Computed values

the study of a defect (r2SCAN, along one configuration coordinate) gives the point defect Ru$_\text{V}$ in tetragonal VLaO$_4$ a full width at half-maximum (FWHM) of the defect-related PL band at 300 K of 0.76 eV and a total Huang-Rhys (HR) factor of the defect centre of 17.8.
the study of a defect (r2SCAN+rVV10, along one configuration coordinate) predicts that the point defect C$_\text{O}$ in β-V$_2$O$_5$ has a full width at half-maximum (FWHM) of the defect-related PL band at 300 K of 0.62 eV and a total Huang-Rhys (HR) factor of the defect centre of 39.0.